Formula & Space group & Theory & Remark & Result & expt. \\
\hline
monoclinic CrVI$_6$ & C2/c, No. 15 & r2SCAN+U+rVV10 & - & E$_{hull}$ 3 meV per atom; mass density 5.14 g/cm^3; formation enthalpy with spin-orbit coupling -0.559 eV per atom & - \\
monoclinic Li$_2$PmErSe$_4$ & P2/m, No. 10 & r²SCAN & 4f levels left out & E$_{hull}$ 5 meV per atom; mass density 5.64 g/cm^3 & - \\
K2Ni3PdF12 & R-3m & r2SCAN+U & - & E$_{hull}$ 75 meV per atom; mass density 3.63 g/cm^3 & - \\
monoclinic C$_6$H$_{20}$I$_4$N$_2$O$_2$Pb & P2$_1$/c, No. 14 & r2SCAN+rVV10 & - & E$_{hull}$ 76 meV per atom; atomization energy per atom 3.76 eV per atom; mass density 3.28 g/cm^3; formation enthalpy with spin-orbit coupling -0.406 eV per atom & - \\
triclinic TaTe$_2$Br$_6$ & P$\bar{1}$, No. 2 & r2SCAN+rVV10 & - & E$_{hull}$ 11 meV per atom; atomization energy per atom 3.22 eV per atom; mass density 5.19 g/cm^3; formation enthalpy with spin-orbit coupling -0.750 eV per atom & - \\
monoclinic HgVTeO$_6$ & C2/c, No. 15 & r²SCAN & - & E$_{hull}$ 28 meV per atom; atomization energy per atom 4.17 eV per atom; mass density 6.60 g/cm^3; formation enthalpy with spin-orbit coupling -1.440 eV per atom & - \\
rhombohedral Co$_3$TeO$_6$ & R3, No. 146 & r2SCAN+U & - & E$_{hull}$ 7 meV per atom; mass density 6.15 g/cm^3; formation enthalpy with spin-orbit coupling -1.285 eV per atom & - \\
trigonal Pt$_2$HfO$_6$ & P$\bar{3}$1m, No. 162 & r²SCAN & - & E$_{hull}$ 69 meV per atom; atomization energy per atom 5.48 eV per atom; mass density 10.78 g/cm^3; formation enthalpy with spin-orbit coupling -1.636 eV per atom & - \\
monoclinic BaAg$_2$ZnF$_6$ & P2$_1$/c, No. 14 & r²SCAN & - & E$_{hull}$ 77 meV per atom; atomization energy per atom 3.89 eV per atom; mass density 5.73 g/cm^3 & - \\
tetragonal LaAgF$_4$ & P4/mmm, No. 123 & r²SCAN & - & E$_{hull}$ 58 meV per atom; atomization energy per atom 5.05 eV per atom; mass density 5.61 g/cm^3 & - \\
monoclinic SrCd(SeO$_3$)$_2$ & P2$_1$/c, No. 14 & r²SCAN & - & E$_{hull}$ 0.0 meV per atom; atomization energy per atom 4.08 eV per atom; mass density 4.59 g/cm^3 & - \\
monoclinic Cs$_6$AlAs$_3$ & P2$_1$/m, No. 11 & r2SCAN+rVV10 & - & E$_{hull}$ 0.0 meV per atom; atomization energy per atom 2.40 eV per atom; mass density 4.64 g/cm^3 & - \\
triclinic C$_6$H$_{13}$N$_3$O$_{11}$P$_2$Zn$_2$ & P$\bar{1}$, No. 2 & r2SCAN+rVV10 & - & E$_{hull}$ 101 meV per atom; atomization energy per atom 4.62 eV per atom; mass density 2.34 g/cm^3 & - \\
SrCu2S2 & I41/amd & r²SCAN & - & E$_{hull}$ 42 meV per atom; atomization energy per atom 4.18 eV per atom; mass density 4.19 g/cm^3 & - \\
OsLa$_{6}$I$_{10}$ & No. 2 & r2SCAN+rVV10 & - & E$_{hull}$ 0.0 meV per atom; atomization energy per atom 4.37 eV per atom; mass density 5.36 g/cm^3; formation enthalpy with spin-orbit coupling -1.501 eV per atom & - \\
monoclinic C$_{11}$H$_{13}$CuNO$_6$ & P2$_1$, No. 4 & r2SCAN+rVV10 & - & E$_{hull}$ 179 meV per atom; atomization energy per atom 4.86 eV per atom; mass density 1.79 g/cm^3 & - \\
triclinic RbTcHCl$_6$ & P1, No. 1 & r2SCAN+rVV10 & - & E$_{hull}$ 40 meV per atom; atomization energy per atom 3.23 eV per atom; mass density 3.08 g/cm^3 & - \\
monoclinic NiRuS$_4$ & P2$_1$/c, No. 14 & r²SCAN & - & E$_{hull}$ 14 meV per atom; atomization energy per atom 4.35 eV per atom; mass density 5.27 g/cm^3 & - \\
hexagonal Rb$_2$NpSi$_3$O$_9$ & P6$_3$/m, No. 176 & r²SCAN & - & E$_{hull}$ 0.0 meV per atom; atomization energy per atom 6.06 eV per atom; mass density 4.45 g/cm^3; formation enthalpy with spin-orbit coupling -3.027 eV per atom & - \\
trigonal Ga$_2$Al$_4$O$_9$ & P$\bar{3}$c1, No. 165 & r²SCAN & - & E$_{hull}$ 14 meV per atom; atomization energy per atom 5.93 eV per atom; mass density 4.88 g/cm^3 & - \\
monoclinic BaSr$_2$Mn$_2$Si$_4$O$_{14}$ & C2, No. 5 & r2SCAN+U & - & E$_{hull}$ 0.0 meV per atom; mass density 4.28 g/cm^3 & - \\
K2NiF4-type Cs2CdCl4 & I4/mmm & r2SCAN+rVV10 & - & E$_{hull}$ 0.0 meV per atom; atomization energy per atom 3.17 eV per atom; mass density 3.74 g/cm^3 & - \\
trigonal CaBi$_2$O$_6$ & P$\bar{3}$1m, No. 162 & r²SCAN & - & E$_{hull}$ 28 meV per atom; atomization energy per atom 4.11 eV per atom; mass density 6.94 g/cm^3; formation enthalpy with spin-orbit coupling -1.375 eV per atom & - \\
monoclinic NaBaPS$_4$ & P2$_1$/m, No. 11 & r2SCAN+rVV10 & - & E$_{hull}$ 30 meV per atom; atomization energy per atom 4.06 eV per atom; mass density 2.88 g/cm^3 & - \\
RbK3Na2As2 & P3m1 & r2SCAN+rVV10 & - & E$_{hull}$ 3 meV per atom; atomization energy per atom 2.00 eV per atom; mass density 2.54 g/cm^3 & - \\
rhombohedral MgZr(BO$_3$)$_2$ & R$\bar{3}$, No. 148 & r²SCAN & - & E$_{hull}$ 16 meV per atom; atomization energy per atom 6.72 eV per atom; mass density 3.91 g/cm^3 & - \\
rhombohedral Fe$_3$NbV$_2$(PO$_4$)$_6$ & R3, No. 146 & r2SCAN+U & - & E$_{hull}$ 59 meV per atom; mass density 3.49 g/cm^3 & - \\
goethite (FeO(OH)) & Pnma, No. 62 & r2SCAN+U & - & E$_{hull}$ 0.0 meV per atom; mass density 4.23 g/cm^3 & density = 4.3 g/cm³ (goethite (α), natural mineral) \\
monoclinic Li$_2$YBiTe$_4$ & P2/m, No. 10 & r2SCAN+rVV10 & - & E$_{hull}$ 10 meV per atom; atomization energy per atom 3.58 eV per atom; mass density 5.90 g/cm^3; formation enthalpy with spin-orbit coupling -1.023 eV per atom & - \\
RbNaNpCl5 & C2/c & r2SCAN+U & - & E$_{hull}$ 71 meV per atom; mass density 3.16 g/cm^3 & - \\
CsTlCu2Se2 & Cmcm & r2SCAN+rVV10 & - & E$_{hull}$ 60 meV per atom; atomization energy per atom 3.34 eV per atom; mass density 6.03 g/cm^3; formation enthalpy with spin-orbit coupling -0.521 eV per atom & - \\
tetragonal KLiTl$_2$Cl$_8$ & I$\bar{4}$, No. 82 & r2SCAN+rVV10 & - & E$_{hull}$ 48 meV per atom; atomization energy per atom 2.81 eV per atom; mass density 3.81 g/cm^3; formation enthalpy with spin-orbit coupling -1.321 eV per atom & - \\